First-principles data

DFT (PBEsol) run on orthorhombic TiMnO₄ (Pmn2₁) (remark: not the ground state) finished: unit cell volume (12 atoms) = 126.5 Å³
r2SCAN meta-GGA run on ZnIrF6 (R-3) finished: unit cell volume (hexagonal axes, Z = 3) = 298.4 Å³
r2SCAN meta-GGA run on tetragonal Hg₂OTe (I4̄2d) finished: cell volume (Z = 4) = 402.2 Å³, volume per atom = 25.14 Å³
r2SCAN meta-GGA run on Pt3In2As (Cmcm) finished: unit cell volume (24 atoms) = 459.1 Å³, volume per atom = 19.13 Å³
DFT (PBEsol) run on hexagonal Mg₃RuGa₃Ge₂ (P6̄2m) finished: conventional cell volume = 153.7 Å³, number of atoms in the cell = 9, volume per atom = 17.08 Å³
DFT (PBEsol) run on orthorhombic Cs₂CaTeS (Ima2) finished: volume of the conventional unit cell = 846.2 Å³, number of atoms in the cell = 20, volume per atom = 42.31 Å³
DFT (PBEsol) run on hexagonal ZrCr₆Ge₆ (P6/mmm) finished: unit-cell volume = 176.6 Å³, number of atoms in the cell = 13, volume per atom = 13.59 Å³
PET-OMat-S (machine-learned potential) run on rhombohedral B₇N₂P₄As (R3m) finished: conventional cell volume (hexagonal axes) = 438.3 Å³, number of atoms in the cell = 42